- HfNbC₂ (hafnium niobium carbide) in P4/mmm, no. 123: DFT-PBE (remark: doubtful: it includes the strain energy of another functional's geometry) excess enthalpy over a mechanical mixture of Fm3̄m HfC and Fm3̄m NbC 4.597 meV per atom
- Ti₂FeAu₂ intermetallic in I4/mmm, no. 139: DFT-r2SCAN average volume per atom 15.7 Å^3/atom
- sulvanite-type copper vanadium telluride in P4̄3m, no. 215, temperature: 300, bands: hse06, carriers: electrons, doping: 19: phonons at Γ and the response to a field (r²SCAN) relative permittivity εr (static, AMSET input) 10.9, ħω_po 13 meV
- ZrTiC (zirconium titanium carbide) in R3m, no. 160: LAK (remark: doubtful: it includes the strain energy of another functional's geometry) heat of formation -0.66 eV per atom
- zinc telluride (ZnTe), -1.5% biaxial strain in the (001) plane: Stillinger-Weber (force field) strain energy 2.776 meV per atom, mean in-plane stress (negative in compression) -1.061 GPa
- zincblende cadmium monosulfide in F4̄3m, no. 216, at 8 GPa: DFT-PBEsol me* 0.13 m₀ [experiment: CdS (phase not stated) at ambient pressure: electron mass 0.21 m_e (weighted average over directions)]
- ordered Sn₀.₅Si₀.₅ in F4̄3m, no. 216: GFN1-xTB (tight binding) mixing energy relative to Sn and Si in the Fd3̄m structure 230.8 meV per atom
- LiBiO₂ (lithium bismuth oxide) in P4mm, no. 99: PBE+D3(BJ) static εr 20.7
- LiGa3Sb2Se2 in P-4m2: DFT-r2SCAN heat of formation -0.59 eV per atom
- RbZnP (rubidium zinc phosphide) in P6₃/mmc, no. 194: DFT-PBE heat of formation -0.44 eV per atom
- hcp yttrium in P6₃/mmc, no. 194: DFT-PBEsol θD from the mean sound velocity 249.2 K [experiment: Debye temperature 219 K (hcp, 298 K, diffraction, X-ray Debye-Waller factors)]
- AuCu₅Sn₆ intermetallic in P3̄m1, no. 164, -1.5% uniaxial strain along [0001]: DFT-PBEsol electronic density of states near the Fermi level (within about 0.4 eV) 0.322 states/eV per atom, strain energy 2.117 meV per atom, σ_uniaxial (tensile > 0) -2.273 GPa
- BaPb2P2 in P-3m1: DFT-PBEsol density ρ 6.897 g/cm³, average nearest-neighbor distance 2.860 angstrom, length of lattice vector a 5.063 angstrom, lattice parameter c 6.656 angstrom, avg. NN distance at the Pb site (4 neighbors) 2.909 angstrom
- Nb7Si2O11 in P-3m1: DFT-PBEsol calculated band gap 0.00 eV
- PtIn intermetallic in P2₁3, no. 198: DFT-r2SCAN heat of formation -0.53 eV per atom
- LiCaAuPb intermetallic in F4̄3m, no. 216: DFT-r2SCAN density ρ 8.69 g/cm³, decomposition energy (negative if stable) 38 meV per atom, E_coh 3.06 eV per atom, electronic density of states at the Fermi level N(EF) 0.13 per eV per atom